Mo1 O12 Sc6 (space group R-3)
functional: HSE06
formation energy: -3.34 eV per atom

Al1 Ga1 In1 P3 (space group Cm)
functional: r2SCAN
lowest Γ-point phonon frequency excluding acoustic modes (imaginary reported as negative): 85.57 cm^-1
orientation-averaged phonon thermal conductivity at room temperature: 33.32 W/(m K)
lattice thermal conductivity (κxx + κyy + κzz)/3 at room temperature with one isotope per element: 33.62 W/(m K)

In1 Rh5 Zn4 (space group P4/mmm)
functional: r2SCAN
unscreened Drude ħω_p: 6.16 eV
unscreened plasma energy (minimum over polarisation directions): 5.39 eV
lowest bulk plasmon energy: 18.60 eV
LSPR quality factor −ε′/ε″ (λ = 633 nm): 0.04
αs (opaque sample): 38 %
visible light transmission (VLT) through a 10 nm film: 27 %

LiGaSe2 (space group Pna21), (100) surface
functional: r2SCAN
specific surface energy: 0.44 J/m^2

defect chalcopyrite HgGa2S4 (space group I-4)
functional: HSE06
theoretical bandgap: 2.66 eV
measured: band gap 2.79 eV (300 K, data interpreted as indirect gap, unpolarized, optical measurements)

Au3 Ca1 Y2 (space group P4/mmm), platinum substitutional on gold (Pt_Au) (14-fold site), sublattice concentration 1/12
functional: PBEsol
density of states within about 0.4 eV of the Fermi energy: 0.592 states/eV per atom

Na2 S4 Sn1 Sr1 (space group R3c)
functional: r2SCAN
B/G: 1.80
P-wave velocity VP: 4.06 km s⁻¹
speed of sound (transverse waves): 2.29 km s⁻¹
Debye sound velocity vD: 2.55 km s⁻¹
ΘD: 261 K
theoretical minimum κL: 0.57 W/(m K)

Fe9 O16 Ti3 (space group P-1)
functional: r2SCAN+U
atomic volume: 11.1 Å³/atom

NbFe4Rh (space group F-43m)
functional: r2SCAN
incompressibility: 188 GPa

Ag3 Al2 Mg1 (space group P63/mmc)
functional: r2SCAN
Vzz at the Mg nucleus: -0.46 ×10²¹ V/m²
EFG asymmetry parameter η at the Mg site: 0.00
magnitude of e²qQ/h at the Mg site: 2.21 MHz
highest NQR transition frequency for Mg: 0.663 MHz
Vzz at the Al nucleus: 1.85 ×10²¹ V/m²
EFG asymmetry parameter η at the Al site: 0.00

O9 V2 Zn4 (space group P21), indium substitutional on vanadium (In_V)
functional: the study of a defect (r2SCAN, along one configuration coordinate)
defect luminescence FWHM at room temperature: 0.56 eV
Huang-Rhys factor of the defect: 16.5

Mg1 Pd4 Sb3 Sr2 (space group P-4m2)
functional: r2SCAN
remark: metallic, and in good metals electrons carry most of the heat
P-wave velocity VP: 3.94 km s⁻¹
speed of sound (transverse waves): 1.81 km s⁻¹
Debye sound velocity vD: 2.04 km s⁻¹
ΘD: 214 K
theoretical minimum κL: 0.52 W/(m K)

Cs2 O6 Pd1 Se2 (space group C2/m)
functional: r2SCAN
average atomic basin volume of cesium from Bader analysis: 38.5 Å^3
average atomic basin volume of palladium from Bader analysis: 21.5 Å^3
average atomic basin volume of selenium from Bader analysis: 17.4 Å^3
average atomic basin volume of oxygen from Bader analysis: 16.7 Å^3

AgIn2GaF6 (space group P-3m1)
functional: PBEsol
G_Hill: 5.07 GPa
isotropic Young's modulus in the Voigt–Reuss–Hill (VRH) scheme: 12.32 GPa
elastic stiffness c11: 11.42 GPa
elastic stiffness c12: 1.95 GPa
elastic stiffness c13: -1.74 GPa

NdCu3Fe4O12 (space group Im-3)
functional: r2SCAN+U and HSE06
high-frequency dielectric constant ε∞: 7.64
ionic part of the relative permittivity: 13.5
optical refractive index: 2.76
n_max − n_min: 0.000
R (below Eg): 0.220
electronic polarisability: 33.3 Å³ per formula unit

Cs2NaTmBr6 elpasolite
functional: r2SCAN+rVV10
dNN(Tm–Br): 2.73 Å
dNN(Na–Br): 2.84 Å
dNN(Cs–Br): 3.94 Å